| Compound | Space group | Method | Result |
|---|---|---|---|
| tetragonal RhAl2 | I4/mmm | DFT (r2SCAN) | volume of the unit cell 83.76 Å³; number of atoms in the cell 6 |
| tetragonal Ag2ZnF8 | P4/mcc | DFT (r2SCAN) | volume of the unit cell (Z = 2) 293.9 Å³; volume per atom 13.36 Å³ |
| tetragonal InAl3As4 | I-42m | DFT (r2SCAN) | volume of the unit cell 385.8 Å³; number of formula units Z 2 |
| tetragonal YbHgF4 | I41/amd | DFT-PBE | volume of the unit cell (Z = 4) 366.2 Å³ |
| hexagonal ScPd2Zn3 | P6/mmm | HSEsol | volume of the unit cell 94.70 Å³; number of atoms in the cell 6 |
| Nb8AsP7 | Cmm2 | DFT (r2SCAN) | volume of the unit cell 517.2 Å³; number of formula units Z 2; volume per atom 16.16 Å³ |
| TiCoIrSn | I-4m2 | HISS | volume of the unit cell 116.3 Å³; number of formula units Z 2 |
| monoclinic LaMnSiO5 | C2/c | DFT (r2SCAN) | volume of the unit cell (32 atoms) 387.5 Å³ |
| Au4AgIn | Cmmm | HSE12s | volume of the unit cell 219.3 Å³; number of atoms in the cell 12 |
| trigonal Mg2STe | P3m1 | DFT-PBE | volume of the unit cell 113.2 Å³; number of formula units Z 1 |
| trigonal GeSi5 | P3m1 | GFN1-xTB (tight binding) | volume of the unit cell (6 atoms) 133.9 Å³ |
| trigonal CsSrAuHg3 | P3m1 | DFT-PBEsol | volume of the unit cell (Z = 1) 191.4 Å³ |
| monoclinic Li2MgThTe4 | P2/m | DFT-PBEsol | volume of the unit cell 220.1 Å³; number of formula units Z 1; volume per atom 27.51 Å³ |
| tetragonal Sr2ZrSnO6 | P4/mbm | DFT-PBE | volume of the unit cell (20 atoms) 278.9 Å³ |
| LuNi2 Laves phase | Fd-3m | DFT (r2SCAN) | volume of the unit cell 343.4 Å³; number of formula units Z 8; volume per atom 14.31 Å³ |
| orthorhombic Fe3Ga | Immm | PET-OMat-S (machine-learned potential) | volume of the unit cell 97.87 Å³; number of atoms in the cell 8 |